1. YRbTe2 (P6_3/mmc, #194): r2SCAN+rVV10 and r2SCAN effective LO phonon energy ħω_LO 21 meV
2. IrNi3Co6 (P2_1/m, #11): r2SCAN mean Bader charge on cobalt atoms 0.18 e, mean Bader charge on nickel atoms -0.11 e, mean Bader charge on iridium atoms -0.73 e
3. Ti6Si2B (P-62m, #189): r2SCAN net magnetization 0.0 μB per atom
4. Ag3Gd2CsTe5 (Cmcm, #63): r2SCAN+rVV10 closest Ag–Te contact distance 2.76 Å, closest Gd–Te contact distance 3.08 Å, closest Cs–Te contact distance 3.79 Å
5. MoScC2 (P6_3/mmc, #194): r2SCAN closest Mo–C contact distance 2.17 Å, closest Sc–C contact distance 2.29 Å
6. NiCoFeV (Pmmm, #47): r2SCAN + SOC orbital contribution to the V magnetic moment with spins oriented along the a axis -0.010 μ_B, orbital contribution to the Co magnetic moment with spins oriented along the a axis 0.049 μ_B, orbital contribution to the Ni magnetic moment with spins oriented along the a axis 0.005 μ_B, orbital magnetic moment of vanadium with spins along the b axis -0.017 μ_B
7. BiTlLi2Cl6 (R-3, #148): r2SCAN+rVV10 V/N 28 Å³ per atom
8. Pd2Ni3Co (P2/m, #10): PBEsol D(E) averaged from about 0.2 eV below to about 0.2 eV above EF 1.350 states/eV per atom, degree of spin polarisation around EF -75.00 %, shear modulus (VRH average) 81.50 GPa, Young's modulus E in the Hill approximation 217.3 GPa, maximum site-projected spin moment 1.909 μ_B, isotropic Poisson ratio (VRH) 0.333
9. HfZrO4 (Pc), W on Hf's site next to a vacancy of Hf, an ordered alloy: PBE0 (remark: W_Hf–v_Hf(-5) may not be converged; some electrons of W_Hf–v_Hf(-7) may be the host's own; W_Hf–v_Hf(-7) may not be converged; W_Hf–v_Hf can rearrange into a lower defect; a level of W_Hf–v_Hf may be missing) transition level (7-/5-) above Ev 5.76 eV
10. CuAs2F8 (C2/m, #12): r2SCAN+U+rVV10 net magnetization 0.0 μB per atom
11. Ba3Sr3Sb2N2 (P63/mmc), Sb on N's site: r2SCAN+rVV10 with HSE06 band edges (remark: further charges may be stable) E_ZPL (electron capture, initial charge +2) 0.97 eV, classical nonradiative multiphonon (NMP) barrier for electron capture in charge state +2 0.00 eV
12. Ag2Cu2F7 (Cm): r2SCAN+U density ρ 5.25 g/cm³
13. NbCuF8 (P-1, #2): r2SCAN+rVV10 V/N 13 Å³ per atom
14. ZnScRhO4 (Imma), at 600 K: r2SCAN lattice thermal conductivity κL of an individual 100 nm crystallite along the a axis 7.6 W/mK, lattice thermal conductivity κL of an individual 100 nm crystallite along the b axis 7.5 W/mK, c-axis κph within one 100 nm crystallite 5.2 W/mK
15. Hg2NaF5 (Cmcm, #63): r2SCAN energy above the ground-state hull 48 meV per atom, cohesive energy 2.70 eV/atom, density ρ 6.05 g/cm³, heat of formation with spin-orbit effects included -1.886 eV/atom
16. chalcopyrite SnZnN2 (I-42d, #122), uniaxial strain ε = +2% along [001]: PET-MAD-S 1.6 (machine-learned potential) strain energy per atom 1.863 meV per atom, uniaxial stress σ (positive in tension) 2.299 GPa